C₆H₄N₂O₂S₃ (P2₁/c) / r2SCAN+rVV10 / nearest-neighbour bond length d(C–H) 1.08 angstrom / nearest-neighbour bond length d(C–N) 1.31 angstrom / nearest-neighbour bond length d(O–S) 1.44 angstrom / nearest-neighbour bond length d(C–S) 1.70 angstrom
In₂Li₂MgPd₂ (R3̄m) / DFT (r2SCAN) / shortest Li–Li bond length 2.71 angstrom / nearest-neighbour bond length d(Li–Pd) 2.74 angstrom / nearest-neighbour bond length d(Pd–In) 2.75 angstrom / nearest-neighbour bond length d(Mg–Pd) 2.79 angstrom